Calculated properties

Compound, Space group, Theory, Volume of the unit cell [Å³], Number of formula units Z
RbC4O4N3H2, P-1, r²SCAN, 338.5, 2
dimagnesium tricarbide, Pnnm, HSE06, 125.2, 2